Q: What does DFT (r2SCAN) give for ScPd6Zn in P4/mmm, no. 123?
A: The imaginary dielectric function ε2 (interband only) at 3 eV is 17 and the imaginary dielectric function ε2 (interband only) at 5 eV is 5.9.